Crystal	Symmetry	Theory	Remark	Result
MoWTa3	C2/m, no. 12	r2SCAN	-	total magnetic moment 0.00 μB/formula unit
Ni2Pt5	I4/mmm, no. 139	HISS	doubtful: the run may have ended in a false, metastable or unconverged electronic or spin state; another spin order may be lower	total spin moment per formula unit 4.13 μB
CsAuBr4	C2/c	r2SCAN+rVV10	-	net moment 0.00 μB/formula unit
RbAs	P212121, no. 19	HSE06	-	magnetic moment 0.00 μB/formula unit
cubic zirconium pyrophosphate	Pa-3, no. 205	r2SCAN	-	net moment per formula unit 0.00 μB
GdSb2O4I	P4/mmm, no. 123	r2SCAN	-	magnetic moment per formula unit 0.00 μB
EuYBeF7	R3	r2SCAN	the magnetic order is undecided	total spin moment 7.0 μB/formula unit
Sn3Ir2	P63/mmc, no. 194	r2SCAN	-	net moment per formula unit 0.00 μB
lacunar spinel GaMo4S8	F-43m, no. 216	PBE	doubtful: the run may have ended in a false, metastable or unconverged electronic or spin state	net magnetic moment 0.58 μB/formula unit
ZnAu2Hf	Fm-3m, no. 225	r2SCAN+rVV10	-	magnetic moment 0.00 μB/formula unit
Mo3MnZnO8	P63mc, no. 186	r2SCAN+U	-	net magnetic moment 0.00 μB per formula unit
Ti7Ba16SiSe32	Cm, no. 8	HSEsol	-	magnetic moment per formula unit 0.00 μB
Ir6Gd6As17	I-43m, no. 217	PBE+U	-	total spin moment 0.00 μB per formula unit
Pt3CoFe4B4	Amm2, no. 38	SOGGA	another spin order may be lower	magnetic moment 10.44 μB/formula unit
Cu3HgO6H6Cl2	R-3m, no. 166	r2SCAN	-	total magnetic moment 0.00 μB/formula unit
NaGeTaS5	P-1, no. 2	r2SCAN+rVV10	-	magnetic moment 0.00 μB/formula unit
Sn3IrNa	P3121, no. 152	PBE	-	total magnetic moment 0.00 μB per formula unit
PbCuDy	F-43m, no. 216	r2SCAN	another spin order may be lower	magnetic moment per formula unit 4.88 μB
CrPN3	Amm2, no. 38	r2SCAN	-	net magnetic moment 0.00 μB/formula unit
GaFe6Ge	P4/mmm, no. 123	r2SCAN	-	magnetic moment 15.00 μB per formula unit
V3Co20B6	Fm-3m	r2SCAN	-	net magnetic moment 21.51 μB/formula unit
WTiCN	Amm2, no. 38	HSE06	another spin order may be lower	net magnetic moment 0.89 μB/formula unit
CoFe2B2	P2/m, no. 10	HSE06	doubtful: the run may have ended in a false, metastable or unconverged electronic or spin state; another spin order may be lower	magnetic moment 7.32 μB per formula unit
SnBiYO6	I4mm, no. 107	r2SCAN+rVV10	-	net magnetic moment per f.u. 0.00 μ_B